Calculated properties

CaB₂C₄ [Amm2] by r2SCAN → magnetic moment per formula unit 0.00 μB
Lu₂Au₂Sn [P4/mbm] by r2SCAN → magnetic moment per formula unit 0.00 μB
Fr₂VTeSe₂ [C2/m] by r2SCAN+rVV10 → magnetic moment per formula unit 0.00 μB
Li₆Fe₂O₇ [P2₁2₁2] by r2SCAN+U → magnetic moment per formula unit 0.00 μB
ZnSiAsP [I2₁2₁2₁] by r2SCAN+rVV10 → magnetic moment per formula unit 0.00 μB
Zr₆NiTe₂ [P6̄2m] by r2SCAN → magnetic moment per formula unit 0.00 μB
Y₂VO₄(AsO₄) [I4̄m2] by r2SCAN → magnetic moment per formula unit 0.00 μB
Tl₂Nb₂F₁₁ [I4/mmm] by r2SCAN (remark: the magnetic order is undecided) → magnetic moment per formula unit 1.00 μB